DFT results

DFT-r2SCAN run on strontium calcium gallium oxide SrCaGa₄O₈ (Imm2) finished: mean Bader charge on strontium atoms = 1.69 e, mean Bader charge on calcium atoms = 1.63 e, mean Bader charge on gallium atoms = 1.90 e, mean Bader charge on oxygen atoms = -1.36 e
r2SCAN+rVV10 run on chromium bismuth arsenide CrBi₃As (P1) finished: E_f = -0.10 eV/atom
SevenNet-l3i5 (machine-learned potential) run on Y2PtZn (P4/mmm) (remark: without LO-TO splitting) finished: ω_max(Γ) = 175 cm-1
r2SCAN+rVV10 run on Pb₂CdO₂Br₂ (C2/m), temp. 600 K finished: cubic anharmonicity of the forces at classical thermal amplitudes as a percentage of the harmonic term = 28, 100 × τ_4ph⁻¹/τ_total⁻¹ for heat-carrying modes = 21, percent of lattice heat conduction due to interband phonon tunneling = 15